Simulation summary

crystal & symmetry & case & theory & remark & result \\
\hline
Sb$_{2}$S$_{3}$ & P2$_{1}$/m, monoclinic & lattice fixed to that of Sb$_{2}$Se$_{3}$ & hybrid DFT (HSE06) & - & mean nearest-neighbour distance 2.513 Å; mean first-shell distance at the S site 2.808 Å \\
Sn$_{2}$PtS$_{5}$Se & Cm, monoclinic & - & rVV10 & - & hole effective mass (harmonic mean over directions) 0.405 m_e; Hill shear modulus 23.07 GPa; Hill-averaged Young's modulus 57.98 GPa; ν$_{VRH}$ 0.257 \\
Y$_{3}$Rh$_{2}$Al$_{9}$ & Immm, orthorhombic & - & DFT (r2SCAN) & - & minimum rhodium–aluminum bond distance d$_{min}$ 2.55 Å; Al–Al nearest-neighbor distance 2.57 Å; minimum yttrium–rhodium bond distance d$_{min}$ 3.05 Å; minimum yttrium–aluminum bond distance d$_{min}$ 3.11 Å \\
Sr$_{2}$Pd & Pnma, orthorhombic & neutral vacancy on the Sr sublattice, Sr-rich growth conditions, 4c site at fractional coordinates (0.02, 0.25, 0.17) & DFT (r2SCAN) & - & formation energy of the unrelaxed defect 1.81 eV; change in total magnetization 0.0 μ_B \\
ordered LaMg$_{0.5}$Zn$_{0.5}$ & P4/mmm, tetragonal & - & DFT (r2SCAN) & - & La 5d PDOS per atom integrated over occupied states 2.7; occupied La 5d band centre relative to E$_{F}$ -1.28 eV; La 4f PDOS per atom integrated over occupied states 0.1; occupied La 4f band centre relative to E$_{F}$ -0.77 eV; Zn 3d PDOS per atom integrated over occupied states 9.9; occupied Zn 3d band centre relative to E$_{F}$ -7.12 eV \\
BaAl & P$\bar{1}$, triclinic & - & DFT (r2SCAN) & - & V/N 36.1 A^3/atom \\
film of crystalline Ru$_{3}$Nb on HfO$_{2}$ & - & - & DFT (r2SCAN) & a learned potential made the glass & vacuum work function of the separated metal slab 4.448 eV; W$_{sep}$ (unrelaxed) 2.562 J/m2 \\
AgCuZnGeTe$_{4}$ & I$\bar{4}$, tetragonal & (121) slab & r2SCAN+rVV10 & - & specific surface energy 0.48 J/m2 \\